- Ge3OF4 (P213): r2SCAN+rVV10 with the gap of HSE06, with independent particles thin-film extinction coefficient (k) at λ = 193 nm 1.19, n_film(193 nm) 2.03